Simulation summary

Calculations on Sc6Fe2In (Immm) with r2SCAN meta-GGA yield a cell volume of 756.7 Å³, a number of formula units Z of 4 and a volume per atom of 21.02 Å³.
With DFT (PBEsol), we obtain for Nb6InSb (Pm-3) a unit cell volume of 144.8 Å³ and a number of atoms in the cell of 8.
Calculations on CuPS3 (C2/m) with HSE06 hybrid DFT yield a cell volume V of 444.7 Å³ and a number of formula units Z of 4.
Calculations on MgZn2Al2O6 (R3m) with optB88-vdW yield a volume of the conventional unit cell (hexagonal axes, 33 atoms) of 359.5 Å³ and a volume per atom of 10.89 Å³.
With r2SCAN meta-GGA, we obtain for K2Au2SnTe4 (C222) a volume of the unit cell of 599.8 Å³ and a number of atoms in the cell of 18.
Calculations on LiCrGeO4 (P-4m2) with r²SCAN+U yield a unit-cell volume of 276.9 Å³, a number of formula units Z of 4 and a volume per atom of 9.890 Å³.
Calculations on Sr2Cu(AsO4)2 (C2/m) with r²SCAN+U yield a unit cell volume of 400.1 Å³ and a number of atoms in the cell of 26.
Calculations on Cd3SnSi2O8 (C2/m) with SevenNet-l3i5 (machine-learned potential) yield a conventional cell volume (Z = 2) of 420.0 Å³.
With DFT (PBEsol), we obtain for GdTaO4 (gadolinium tantalate) (P2/c) a unit cell volume of 149.1 Å³ and a number of atoms in the cell of 12.
With PET-OMAD-S (machine-learned potential), we obtain for CdHgS2 (R3m) a unit cell volume (hexagonal axes) of 300.2 Å³, a number of formula units Z of 3 and a volume per atom of 25.02 Å³.
Calculations on MgLaCu2 (P63/mmc) with DFT (PBEsol) yield a unit cell volume (8 atoms) of 159.7 Å³ and a volume per atom of 19.96 Å³.
Calculations on La3Ni2N3SbP (Cmcm) with PET-OMat-S (machine-learned potential) yield a unit cell volume (Z = 4) of 689.6 Å³ and a volume per atom of 17.24 Å³.
With DFT (PBEsol), we obtain for BaMnO2S (P4/mmm) a unit cell volume of 74.96 Å³ and a number of formula units Z of 1.
With DFT (PBEsol), we obtain for La2U2O9 (P-3m1) a unit cell volume (Z = 1) of 177.6 Å³.
Calculations on ordered Sn0.5Ge0.125Si0.375 (Amm2) with DFT (PBEsol) yield a unit-cell volume (16 atoms) of 434.6 Å³.
With r2SCAN meta-GGA, we obtain for Ta5Zn (P4/mmm) a conventional cell volume of 103.8 Å³, a number of atoms in the cell of 6 and a volume per atom of 17.30 Å³.